formula; symmetry; case; theory; remark; result
SrAl2S4 (strontium aluminum sulfide); #70; mobile electrons; r2SCAN+SOC; -; "S (300 K, doping 1e+18 cm⁻³) -480 μV/K; S (300 K, doping 1e+19 cm⁻³) -286 μV/K; S (300 K, doping 1e+20 cm⁻³) -129 μV/K; S (300 K, doping 1e+21 cm⁻³) -35 μV/K"
GeO2; #40; p-type conduction; r2SCAN+SOC; The holes are so heavy that they may hop rather than move in bands, which the calculation assumes; "S (300 K, doping 1e+18 cm⁻³) 781 μV/K; S (300 K, doping 1e+19 cm⁻³) 583 μV/K; S (300 K, doping 1e+20 cm⁻³) 387 μV/K; S (300 K, doping 1e+21 cm⁻³) 208 μV/K"
montroydite (HgO); #62; mobile electrons; HSE06+SOC; -; "S (300 K, doping 1e+18 cm⁻³) -577 μV/K; S (300 K, doping 1e+19 cm⁻³) -379 μV/K; S (300 K, doping 1e+20 cm⁻³) -182 μV/K; S (300 K, doping 1e+21 cm⁻³) -34 μV/K"
RbNaTiO3 (rubidium sodium titanium oxide); #15; p-type conduction; r2SCAN+SOC; -; "S (300 K, doping 1e+18 cm⁻³) 747 μV/K; S (300 K, doping 1e+19 cm⁻³) 549 μV/K; S (300 K, doping 1e+20 cm⁻³) 354 μV/K; S (300 K, doping 1e+21 cm⁻³) 175 μV/K"
Ta2NiSe7; C2/m; holes; r2SCAN+SOC; The undoped crystal's own electrons and holes change the coefficient by 10 μV/K or more up to 10²⁰ per cm³ at 300 K, up to 10²¹ at 600 K and up to 10²¹ at 900 K, and the second set's often at heavier doping and lower temperature too. Those values, of which some even have their sign reversed, hang on the overlap, and on giving electrons and holes the same relaxation time. r2SCAN can close a real gap. HSE06 gives these bands no gap; "S (300 K, doping 1e+18 cm⁻³) -6 μV/K; S (300 K, doping 1e+19 cm⁻³) -6 μV/K; S (300 K, doping 1e+20 cm⁻³) -5 μV/K; S (300 K, doping 1e+21 cm⁻³) 28 μV/K"
Ba3WO6 (barium tungsten oxide); #225; p-type conduction; r2SCAN+SOC; -; "S (300 K, doping 1e+18 cm⁻³) 842 μV/K; S (300 K, doping 1e+19 cm⁻³) 643 μV/K; S (300 K, doping 1e+20 cm⁻³) 445 μV/K; S (300 K, doping 1e+21 cm⁻³) 246 μV/K"
InGaTe3 (indium gallium telluride); #9; p-type conduction; HSE06+SOC; -; "S (300 K, doping 1e+18 cm⁻³) 372 μV/K; S (300 K, doping 1e+19 cm⁻³) 191 μV/K; S (300 K, doping 1e+20 cm⁻³) 77 μV/K; S (300 K, doping 1e+21 cm⁻³) 32 μV/K"
Th2N2Te; #139; p-type conduction; HSE06+SOC; -; "S (300 K, doping 1e+18 cm⁻³) 376 μV/K; S (300 K, doping 1e+19 cm⁻³) 190 μV/K; S (300 K, doping 1e+20 cm⁻³) 72 μV/K; S (300 K, doping 1e+21 cm⁻³) 39 μV/K"
ordered SnTe0.2S0.8; #12; p-type conduction; r2SCAN+SOC; The undoped crystal's own electrons and holes change the coefficient by 10 μV/K or more up to 10¹⁹ per cm³ at 300 K, up to 10¹⁹ at 600 K and up to 10²⁰ at 900 K, and the second set's often at heavier doping and lower temperature too. Those values hang on the gap, and on giving electrons and holes the same relaxation time. r2SCAN can close a real gap. HSE06 gives these bands no gap; "S (300 K, doping 1e+19 cm⁻³) 128 μV/K; S (300 K, doping 1e+20 cm⁻³) 53 μV/K"
AgCuCdGeSe4; #82; mobile electrons; r2SCAN+SOC; The undoped crystal's own electrons and holes change the coefficient by 10 μV/K or more up to 10¹⁸ per cm³ at 600 K and up to 10¹⁹ at 900 K, and the second set's often at heavier doping and lower temperature too. Those values hang on the gap, and on giving electrons and holes the same relaxation time. r2SCAN usually makes a gap too narrow. HSE06 gives these bands a gap of 0.76 eV; "S (300 K, doping 1e+18 cm⁻³) -125 μV/K; S (300 K, doping 1e+19 cm⁻³) -51 μV/K"
BiTeI; #156; p-type conduction; r2SCAN+SOC; The undoped crystal's own electrons and holes change the coefficient by 10 μV/K or more up to 10¹⁹ per cm³ at 600 K and up to 10¹⁹ at 900 K, and the second set's often at heavier doping and lower temperature too. Those values, of which some even have their sign reversed, hang on the gap, and on giving electrons and holes the same relaxation time. r2SCAN usually makes a gap too narrow. HSE06 gives these bands a gap of 0.44 eV; "S (300 K, doping 1e+18 cm⁻³) 407 μV/K; S (300 K, doping 1e+19 cm⁻³) 216 μV/K; S (300 K, doping 1e+20 cm⁻³) 90 μV/K; S (300 K, doping 1e+21 cm⁻³) 40 μV/K"
NaCdVO4 (sodium cadmium vanadium oxide); #63; mobile electrons; HSE06+SOC; -; "S (300 K, doping 1e+18 cm⁻³) -653 μV/K; S (300 K, doping 1e+19 cm⁻³) -456 μV/K; S (300 K, doping 1e+20 cm⁻³) -265 μV/K; S (300 K, doping 1e+21 cm⁻³) -125 μV/K"
Li4SnS4 (lithium tin sulfide); #62; mobile electrons; r2SCAN+SOC; -; "S (300 K, doping 1e+18 cm⁻³) -627 μV/K; S (300 K, doping 1e+19 cm⁻³) -430 μV/K; S (300 K, doping 1e+20 cm⁻³) -239 μV/K; S (300 K, doping 1e+21 cm⁻³) -63 μV/K"
CuSbF6; #225; p-type conduction; HSE06+SOC; -; "S (300 K, doping 1e+18 cm⁻³) 779 μV/K; S (300 K, doping 1e+19 cm⁻³) 593 μV/K; S (300 K, doping 1e+20 cm⁻³) 394 μV/K; S (300 K, doping 1e+21 cm⁻³) 197 μV/K"
X1-Lu2SiO5; -; mobile electrons; r2SCAN+SOC; -; "S (300 K, doping 1e+18 cm⁻³) -399 μV/K; S (300 K, doping 1e+19 cm⁻³) -208 μV/K; S (300 K, doping 1e+20 cm⁻³) -66 μV/K"
InTa3O9 (indium tantalum oxide); #11; p-type conduction; r2SCAN+SOC; -; "S (300 K, doping 1e+18 cm⁻³) 713 μV/K; S (300 K, doping 1e+19 cm⁻³) 516 μV/K; S (300 K, doping 1e+20 cm⁻³) 325 μV/K; S (300 K, doping 1e+21 cm⁻³) 157 μV/K"
SnWO4 (tin tungsten oxide); #14; mobile electrons; r2SCAN+SOC; -; "S (300 K, doping 1e+18 cm⁻³) -686 μV/K; S (300 K, doping 1e+19 cm⁻³) -487 μV/K; S (300 K, doping 1e+20 cm⁻³) -290 μV/K; S (300 K, doping 1e+21 cm⁻³) -99 μV/K"
AgBO2; #122; p-type conduction; r2SCAN+SOC; -; "S (300 K, doping 1e+18 cm⁻³) 740 μV/K; S (300 K, doping 1e+19 cm⁻³) 542 μV/K; S (300 K, doping 1e+20 cm⁻³) 348 μV/K; S (300 K, doping 1e+21 cm⁻³) 180 μV/K"
ordered SnTe0.25S0.75; #6; mobile electrons; r2SCAN+SOC; The undoped crystal's own electrons and holes change the coefficient by 10 μV/K or more up to 10¹⁸ per cm³ at 600 K and up to 10¹⁹ at 900 K, and the second set's often at heavier doping and lower temperature too. Those values hang on the gap, and on giving electrons and holes the same relaxation time. r2SCAN usually makes a gap too narrow. HSE06 gives these bands a gap of 0.66 eV; "S (300 K, doping 1e+18 cm⁻³) -494 μV/K; S (300 K, doping 1e+19 cm⁻³) -300 μV/K; S (300 K, doping 1e+20 cm⁻³) -128 μV/K; S (300 K, doping 1e+21 cm⁻³) -52 μV/K"
SrSnO3 (strontium tin oxide); #167; p-type conduction; HSE06+SOC; -; "S (300 K, doping 1e+18 cm⁻³) 681 μV/K; S (300 K, doping 1e+19 cm⁻³) 483 μV/K; S (300 K, doping 1e+20 cm⁻³) 289 μV/K; S (300 K, doping 1e+21 cm⁻³) 124 μV/K"
WO3 (tungsten oxide); #62; p-type conduction; r2SCAN+SOC; The undoped crystal's own electrons and holes change the coefficient by 10 μV/K or more up to 10¹⁹ per cm³ at 900 K, and the second set's often at heavier doping and lower temperature too. Those values hang on the gap, and on giving electrons and holes the same relaxation time. r2SCAN usually makes a gap too narrow. HSE06 gives these bands a gap of 1.95 eV; "S (300 K, doping 1e+18 cm⁻³) 779 μV/K; S (300 K, doping 1e+19 cm⁻³) 581 μV/K; S (300 K, doping 1e+20 cm⁻³) 385 μV/K; S (300 K, doping 1e+21 cm⁻³) 200 μV/K"
ordered Mg0.75Hg0.25Se; #31; mobile electrons; HSE06+SOC; -; "S (300 K, doping 1e+18 cm⁻³) -290 μV/K; S (300 K, doping 1e+19 cm⁻³) -118 μV/K; S (300 K, doping 1e+20 cm⁻³) -31 μV/K"
ScInO3 (scandium indium oxide); #62; mobile electrons; HSE06+SOC; -; "S (300 K, doping 1e+18 cm⁻³) -381 μV/K; S (300 K, doping 1e+19 cm⁻³) -192 μV/K; S (300 K, doping 1e+20 cm⁻³) -58 μV/K"
ZnAl4As4Se; #160; p-type conduction; r2SCAN+SOC; -; "S (300 K, doping 1e+18 cm⁻³) 435 μV/K; S (300 K, doping 1e+19 cm⁻³) 243 μV/K; S (300 K, doping 1e+20 cm⁻³) 98 μV/K; S (300 K, doping 1e+21 cm⁻³) 40 μV/K"
ZnSeO3·H2O; #14; mobile electrons; r2SCAN+SOC; -; "S (300 K, doping 1e+18 cm⁻³) -728 μV/K; S (300 K, doping 1e+19 cm⁻³) -530 μV/K; S (300 K, doping 1e+20 cm⁻³) -334 μV/K; S (300 K, doping 1e+21 cm⁻³) -152 μV/K"
LaF3 (lanthanum fluoride); #59; mobile electrons; HSE06+SOC; -; "S (300 K, doping 1e+18 cm⁻³) -600 μV/K; S (300 K, doping 1e+19 cm⁻³) -402 μV/K; S (300 K, doping 1e+20 cm⁻³) -213 μV/K; S (300 K, doping 1e+21 cm⁻³) -83 μV/K"
Ca3Al2O6 (calcium aluminum oxide); #139; p-type conduction; HSE06+SOC; -; "S (300 K, doping 1e+18 cm⁻³) 546 μV/K; S (300 K, doping 1e+19 cm⁻³) 348 μV/K; S (300 K, doping 1e+20 cm⁻³) 152 μV/K; S (300 K, doping 1e+21 cm⁻³) 44 μV/K"
YWN3 (yttrium tungsten nitride); #11; mobile electrons; r2SCAN+SOC; -; "S (300 K, doping 1e+18 cm⁻³) -446 μV/K; S (300 K, doping 1e+19 cm⁻³) -253 μV/K; S (300 K, doping 1e+20 cm⁻³) -93 μV/K; S (300 K, doping 1e+21 cm⁻³) -21 μV/K"
Sr3P14; P21/c; electrons; HSE06+SOC; -; "S (300 K, doping 1e+18 cm⁻³) -629 μV/K; S (300 K, doping 1e+19 cm⁻³) -431 μV/K; S (300 K, doping 1e+20 cm⁻³) -236 μV/K; S (300 K, doping 1e+21 cm⁻³) -71 μV/K"
NaSr3NbO6 (sodium strontium niobium oxide); #167; p-type conduction; r2SCAN+SOC; -; "S (300 K, doping 1e+18 cm⁻³) 737 μV/K; S (300 K, doping 1e+19 cm⁻³) 539 μV/K; S (300 K, doping 1e+20 cm⁻³) 342 μV/K; S (300 K, doping 1e+21 cm⁻³) 151 μV/K"
La3Ga5SnO14 (lanthanum gallium tin oxide); #150; p-type conduction; r2SCAN+SOC; -; "S (300 K, doping 1e+18 cm⁻³) 732 μV/K; S (300 K, doping 1e+19 cm⁻³) 534 μV/K; S (300 K, doping 1e+20 cm⁻³) 338 μV/K; S (300 K, doping 1e+21 cm⁻³) 157 μV/K"
CuGa2AsS2; #119; mobile electrons; HSE06+SOC; -; "S (300 K, doping 1e+18 cm⁻³) -259 μV/K; S (300 K, doping 1e+19 cm⁻³) -99 μV/K; S (300 K, doping 1e+20 cm⁻³) -28 μV/K"